La2GaN3 (C2/c, no. 15); r2SCAN+rVV10; total magnetic moment: 0.00 μB/formula unit
KAuTe (R3m, no. 160); r2SCAN; total magnetic moment: 0.00 μB/formula unit
FeBi2F8 (C2/m, no. 12); r2SCAN0 (remark: other calculations of this phase find no net moment); total magnetic moment: 4.00 μB/formula unit
YUBi2 (P4/mmm, no. 123); r2SCAN (remark: another spin order may be lower); total magnetic moment: 2.94 μB/formula unit
MnSc2FeO6 (R-3); PBEsol (remark: not the ground state); total magnetic moment: 7.0 μB/formula unit
KAgO (P42/mmc, no. 131); r2SCAN; total magnetic moment: 0.00 μB/formula unit
Cu2ZnIn2S5 (Cm); r2SCAN+rVV10; total magnetic moment: 0.00 μB/formula unit
ThZnSbN (P4/nmm, no. 129); r2SCAN+rVV10; total magnetic moment: 0.00 μB/formula unit
Y2TaTe5 (P312, no. 149); r2SCAN+rVV10 (remark: the magnetic order is undecided); total magnetic moment: 0.00 μB/formula unit
CsLuZnTe3 (Cmcm, no. 63); r2SCAN+rVV10; total magnetic moment: 0.00 μB/formula unit
TiCl3 (P-31m); LDA (remark: another spin order may be lower); total magnetic moment: 1.0 μB/formula unit
Ag2GeTe3 (Cc, no. 9); r2SCAN+rVV10; total magnetic moment: 0.00 μB/formula unit